First-principles data

Task: estimate the HSE06 + SOC result for NaCuTe (P4/nmm, no. 129).
Answer: intrinsic conductivity normalised by the relaxation time τ at 900 K 0.00039 ×10¹⁸ per Ω m s

Q: What does r2SCAN give for the (014) surface of YTaN2 (Pnma)?
A: The surface energy γ is 2.01 J m⁻².

Task: estimate the r2SCAN result for ScNiRu (Imma, no. 74).
Answer: bulk modulus B 179 GPa

Task: estimate the LDA result for NiSe (Cmcm, no. 63).
Answer: net spin moment 0.00 μ_B/atom